When TlMnF4 (space group C2/c) is calculated with DFT (r2SCAN) (remark: the magnetic order is undecided), the total magnetization per formula unit is 4.00 μ_B.

We ran rMS-RPBEl on MnFe2Si (space group Fm-3m) (remark: other calculations of this phase find no net moment) and found that its net moment per formula unit is 3.0 μB.